Calculated properties

Compound & Space group & Case & Functional & Static permittivity entered in the AMSET transport calculation & Effective POP energy [meV] \\
\hline
Ba$_2$ZnAs$_2$ & Ibam & - & phonons at Γ and the response to a field (r2SCAN+rVV10) & 19.8 & 21 \\
BaSnI$_4$ & P2/c & - & phonons at Γ and the response to a field (r2SCAN) & 14.4 & 14 \\
ordered SnSe$_{0.5}$S$_{0.5}$ & Pmc2$_1$ & temperature: 900, bands: hse06, carriers: electrons, doping: 19 & phonons at Γ and the response to a field (r2SCAN+rVV10) & 30.0 & 25 \\